Computed values

Task: estimate the DFT-r2SCAN result for SnPtO4 in P2/m (remark: doubtful).
Answer: volume 11.4 Å³ per atom

Task: estimate the optPBE-vdW result for stannite Ag2ZnSiSe4.
Answer: energy of formation -0.34 eV per atom